r2SCAN predicts that InB5P3As3 (space group Cm) has a unit cell volume of 349.8 Å³, a number of formula units Z of 2 and a volume per atom of 14.58 Å³.
rigid-ion Morse (force field) gives BaCaO₆Sn₂ (space group P4mm, No. 99) a unit cell volume of 135.2 Å³ and a number of formula units Z of 1.
PBEsol gives AlSe₆Si₂ (space group C222, No. 21) a cell volume of 582.3 Å³ and a number of formula units Z of 2.
r2SCAN predicts that Li₂MgS₄Sn (space group P4̄2m, No. 111) has a volume of the unit cell (Z = 1) of 176.1 Å³ and a volume per atom of 22.01 Å³.
r2SCAN predicts that wurtzite zinc selenide has a unit cell volume of 91.03 Å³, a number of formula units Z of 2 and a volume per atom of 22.76 Å³.
PBEsol gives Mg3ZnS4 (space group Cmmm) a unit cell volume of 271.7 Å³ and a number of formula units Z of 2.
PBEsol predicts that CoO₆PbRu (space group P312, No. 149) has a unit-cell volume (9 atoms) of 108.3 Å³.
r2SCAN gives O₆PbSn₂Sr (space group Fm3̄m, No. 225) a unit cell volume of 541.0 Å³ and a number of atoms in the cell of 40.
LDA gives C₅Si₄Ta (space group P3m1, No. 156) a unit cell volume (Z = 1) of 109.0 Å³.
MACE-MPA-0 (machine-learned potential) gives Ag₃As₄CuO₄Th₄ (space group I4̄2m, No. 121) a volume of the conventional unit cell of 569.7 Å³ and a number of atoms in the cell of 32.
r2SCAN gives BaIrSn2Ge (space group I4mm) a conventional cell volume (Z = 2) of 249.1 Å³.
r2SCAN gives Lu₄O₃S₅ (space group Cm, No. 8) a conventional cell volume (Z = 2) of 451.5 Å³.
MACE-MPA-0 (machine-learned potential) gives L21 Fe₂GaV a volume of the conventional unit cell of 192.0 Å³ and a number of formula units Z of 4.
revTPSS predicts that wurtzite cadmium selenide (space group P6₃mc, No. 186) has a conventional cell volume (Z = 2) of 116.5 Å³ and a volume per atom of 29.13 Å³.
r2SCAN+U gives BaInNiO₄ (space group Pmmn, No. 59) a unit-cell volume of 417.5 Å³ and a number of atoms in the cell of 28.
LDA gives ClMgSbTe₂ (space group C2/m, No. 12) a cell volume V (Z = 4) of 576.4 Å³ and a volume per atom of 28.82 Å³.